Calculated properties

Crystal & Symmetry & Method & me*[010] [m0] & me* along a [m0] & me* (⊥ ab) [m0] \\
\hline
monoclinic lithium promethium terbium selenide (Li3PmTb2Se6) & C2/m & r²SCAN & 0.41 & 0.41 & 0.52 \\